MACE-MPA-0 (machine-learned potential) gives trigonal InGaN2 (P-3m1) a formation energy per atom of 0.2 eV per atom. DFT-r2SCAN gives orthorhombic Na2GeO3 (Cmc21) a formation energy per atom of -1.9 eV per atom.